{"compound": "Pb9Si7", "space_group": "Cm", "method": "DFT (r2SCAN)", "cell volume V [Å³]": 996.1, "number of atoms in the cell": 32}
{"compound": "SrCaCd4O6", "space_group": "C2", "method": "DFT (r2SCAN)", "cell volume [Å³]": 330.2, "number of atoms in the cell": 24}
{"compound": "Li3Hg", "space_group": "Pnma", "method": "DFT (r2SCAN)", "conventional cell volume (Z = 4) [Å³]": 318.1}
{"compound": "KGeAs", "space_group": "P3m1", "method": "r²SCAN+D3(BJ)", "volume of the conventional unit cell (3 atoms) [Å³]": 79.69, "volume per atom [Å³]": 26.56}